| Crystal | Space group | Functional | Result |
|---|---|---|---|
| Sr3Pa2PuP6 | C2/m | r2SCAN+rVV10 | electrons per atom (filled shells, P 3p) 4.0; band centre from the Fermi level (filled shells, P 3p) -2.57 eV |
| Ba$_3$Zn$_3$In$_2$ | Cmcm, No. 63 | r²SCAN | electrons per atom (filled shells, In 5p) 3.4; band centre from the Fermi level (filled shells, In 5p) -1.54 eV |
| CaTaO$_2$N | P2$_1$/c, No. 14 | r²SCAN | electrons per atom (filled shells, Ta 5d) 2.5; band centre from the valence band top (filled shells, Ta 5d) -4.42 eV; electrons per atom (filled shells, O 2p) 5.0; band centre from the valence band top (filled shells, O 2p) -4.22 eV; electrons per atom (filled shells, N 2p) 4.4; band centre from the valence band top (filled shells, N 2p) -1.78 eV |
| C20H6F8N6O6 | P-1 | r2SCAN+rVV10 | electrons per atom (filled shells, C 2p) 2.2; band centre from the valence band top (filled shells, C 2p) -5.80 eV; electrons per atom (filled shells, H 1s) 0.7; band centre from the valence band top (filled shells, H 1s) -4.89 eV; electrons per atom (filled shells, O 2p) 4.1; band centre from the valence band top (filled shells, O 2p) -4.71 eV |
| V$_2$Ni$_3$Ga | Cmmm, No. 65 | r²SCAN | electrons per atom (filled shells, V 3d) 3.9; band centre from the Fermi level (filled shells, V 3d) -2.16 eV; electrons per atom (filled shells, Ni 3d) 8.8; band centre from the Fermi level (filled shells, Ni 3d) -2.50 eV; electrons per atom (filled shells, Ga 4s) 1.3; band centre from the Fermi level (filled shells, Ga 4s) -7.44 eV |
| BaMn8O16 | P2/c | r2SCAN+U | electrons per atom (filled shells, Ba 5p) 5.9; band centre from the valence band top (filled shells, Ba 5p) -12.02 eV; electrons per atom (filled shells, Mn 3d) 4.8; band centre from the valence band top (filled shells, Mn 3d) -4.96 eV; electrons per atom (filled shells, O 2p) 5.0; band centre from the valence band top (filled shells, O 2p) -4.24 eV |
| Cu3Fe(PO4)4 | Pm | r2SCAN+U | electrons per atom (filled shells, O 2p) 5.0; band centre from the Fermi level (filled shells, O 2p) -3.15 eV |
| CaLaAuSi₃ | No. 69 | r²SCAN | electrons per atom (filled shells, La 5d) 2.3; band centre from the Fermi level (filled shells, La 5d) -2.61 eV; electrons per atom (filled shells, La 4f) 0.2; band centre from the Fermi level (filled shells, La 4f) -2.17 eV; electrons per atom (filled shells, Au 5d) 9.6; band centre from the Fermi level (filled shells, Au 5d) -5.80 eV |
| Sr$_2$Co$_2$Ge$_2$N | C2/m, No. 12 | r²SCAN | electrons per atom (filled shells, N 2p) 4.4; band centre from the Fermi level (filled shells, N 2p) -4.57 eV |
| BiInS$_2$ | P2, No. 3 | r2SCAN+rVV10 | electrons per atom (filled shells, Bi 6s) 1.9; band centre from the Fermi level (filled shells, Bi 6s) -10.68 eV; electrons per atom (filled shells, Bi 6p) 2.7; band centre from the Fermi level (filled shells, Bi 6p) -2.63 eV; electrons per atom (filled shells, In 5s) 0.9; band centre from the Fermi level (filled shells, In 5s) -6.85 eV |
| Y5Ga6 | Cmmm | r²SCAN | electrons per atom (filled shells, Y 4d) 1.9; band centre from the Fermi level (filled shells, Y 4d) -1.62 eV; electrons per atom (filled shells, Ga 4s) 1.0; band centre from the Fermi level (filled shells, Ga 4s) -6.45 eV; electrons per atom (filled shells, Ga 4p) 2.4; band centre from the Fermi level (filled shells, Ga 4p) -2.12 eV |
| TmNi2Si2 | I4/mmm | r²SCAN | electrons per atom (filled shells, Tm 5d) 2.3; band centre from the Fermi level (filled shells, Tm 5d) -3.10 eV; electrons per atom (filled shells, Ni 3d) 8.9; band centre from the Fermi level (filled shells, Ni 3d) -2.42 eV; electrons per atom (filled shells, Si 3p) 3.1; band centre from the Fermi level (filled shells, Si 3p) -3.82 eV |
| Sr11LaFe6Mo6O36 | P1 | r2SCAN+U | electrons per atom (filled shells, Mo 4d) 3.6; band centre from the valence band top (filled shells, Mo 4d) -5.12 eV; electrons per atom (filled shells, O 2p) 5.1; band centre from the valence band top (filled shells, O 2p) -3.92 eV |
| ScCoIn | Cmcm, No. 63 | r²SCAN | electrons per atom (filled shells, In 5p) 2.6; band centre from the Fermi level (filled shells, In 5p) -2.70 eV |
| Ba$_2$Sn$_3$Sb$_6$ | Pnma, No. 62 | r2SCAN+rVV10 | electrons per atom (filled shells, Sb 5s) 1.7; band centre from the valence band top (filled shells, Sb 5s) -9.25 eV; electrons per atom (filled shells, Sb 5p) 3.6; band centre from the valence band top (filled shells, Sb 5p) -2.69 eV |
| La$_2$SbN | Pnma, No. 62 | r2SCAN+rVV10 | electrons per atom (filled shells, Sb 5p) 3.8; band centre from the valence band top (filled shells, Sb 5p) -1.57 eV; electrons per atom (filled shells, N 2p) 3.8; band centre from the valence band top (filled shells, N 2p) -2.44 eV |
| Hf8Bi | I4/mmm | r²SCAN | electrons per atom (filled shells, Hf 5d) 3.0; band centre from the Fermi level (filled shells, Hf 5d) -1.57 eV; electrons per atom (filled shells, Bi 6s) 1.6; band centre from the Fermi level (filled shells, Bi 6s) -11.93 eV; electrons per atom (filled shells, Bi 6p) 3.6; band centre from the Fermi level (filled shells, Bi 6p) -3.73 eV |
| Ba$_2$Pd$_2$Ga | Immm, No. 71 | r²SCAN | electrons per atom (filled shells, Ga 4p) 2.6; band centre from the Fermi level (filled shells, Ga 4p) -1.94 eV |
| Sc$_2$Ti$_2$CBi$_2$ | I4/mmm, No. 139 | r²SCAN | electrons per atom (filled shells, Bi 6s) 1.7; band centre from the Fermi level (filled shells, Bi 6s) -11.85 eV; electrons per atom (filled shells, Bi 6p) 3.9; band centre from the Fermi level (filled shells, Bi 6p) -3.46 eV |
| BaCdBi$_2$ | I4/mmm, No. 139 | r2SCAN+rVV10 | electrons per atom (filled shells, Bi 6p) 4.1; band centre from the Fermi level (filled shells, Bi 6p) -2.02 eV |
| Pd$_8$Cu$_2$Sb | C2/m, No. 12 | r²SCAN | electrons per atom (filled shells, Sb 5p) 3.0; band centre from the Fermi level (filled shells, Sb 5p) -4.88 eV |
| Zr$_2$Si$_2$SeS | P4mm, No. 99 | r²SCAN | electrons per atom (filled shells, Zr 4d) 3.0; band centre from the Fermi level (filled shells, Zr 4d) -3.52 eV; electrons per atom (filled shells, Si 3p) 2.8; band centre from the Fermi level (filled shells, Si 3p) -3.94 eV; electrons per atom (filled shells, Se 4p) 4.5; band centre from the Fermi level (filled shells, Se 4p) -4.23 eV |
| C$_{11}$H$_{12}$O$_3$ | C2, No. 5 | r2SCAN+rVV10 | electrons per atom (filled shells, C 2p) 2.7; band centre from the valence band top (filled shells, C 2p) -5.21 eV; electrons per atom (filled shells, H 1s) 0.7; band centre from the valence band top (filled shells, H 1s) -5.37 eV; electrons per atom (filled shells, O 2p) 4.4; band centre from the valence band top (filled shells, O 2p) -4.00 eV |
| HfRhPdAu | Pmmm, No. 47 | r²SCAN | electrons per atom (filled shells, Au 5d) 9.5; band centre from the Fermi level (filled shells, Au 5d) -5.96 eV |
| Ca2PtGe2Si | Fmmm | r²SCAN | electrons per atom (filled shells, Si 3p) 3.2; band centre from the Fermi level (filled shells, Si 3p) -3.20 eV |
| C$_{14}$H$_{10}$N$_2$O$_4$PtS$_4$ | P-1, No. 2 | r2SCAN+rVV10 | electrons per atom (filled shells, N 2p) 3.0; band centre from the valence band top (filled shells, N 2p) -7.23 eV; electrons per atom (filled shells, H 1s) 0.6; band centre from the valence band top (filled shells, H 1s) -7.30 eV; electrons per atom (filled shells, Pt 5d) 8.7; band centre from the valence band top (filled shells, Pt 5d) -2.22 eV |
| UCr$_2$Al$_{20}$ | Fd-3m, No. 227 | r²SCAN | electrons per atom (filled shells, Al 3p) 2.1; band centre from the Fermi level (filled shells, Al 3p) -4.35 eV |
| IrHBr$_4$ | C2/c, No. 15 | r2SCAN+rVV10 | electrons per atom (filled shells, Ir 5d) 7.6; band centre from the valence band top (filled shells, Ir 5d) -2.30 eV; electrons per atom (filled shells, H 1s) 0.6; band centre from the valence band top (filled shells, H 1s) -6.21 eV; electrons per atom (filled shells, Br 4p) 5.2; band centre from the valence band top (filled shells, Br 4p) -3.09 eV |
| SrTh(BO3)2 | R-3 | r²SCAN | electrons per atom (filled shells, O 2p) 4.9; band centre from the valence band top (filled shells, O 2p) -2.41 eV |
| Ba2Ga4Al | P21/m | r²SCAN | electrons per atom (filled shells, Ba 5p) 5.9; band centre from the Fermi level (filled shells, Ba 5p) -13.68 eV; electrons per atom (filled shells, Ga 4s) 1.2; band centre from the Fermi level (filled shells, Ga 4s) -6.07 eV; electrons per atom (filled shells, Ga 4p) 2.4; band centre from the Fermi level (filled shells, Ga 4p) -2.53 eV |
| Ti$_2$W$_4$Al$_3$C$_3$ | C2/c, No. 15 | r²SCAN | electrons per atom (filled shells, Ti 3d) 2.9; band centre from the Fermi level (filled shells, Ti 3d) -2.83 eV; electrons per atom (filled shells, W 5d) 4.9; band centre from the Fermi level (filled shells, W 5d) -3.81 eV; electrons per atom (filled shells, Al 3p) 2.3; band centre from the Fermi level (filled shells, Al 3p) -3.77 eV |
| Ir$_2$ZrIn | Pmmm, No. 47 | r²SCAN | electrons per atom (filled shells, In 5p) 2.2; band centre from the Fermi level (filled shells, In 5p) -4.43 eV |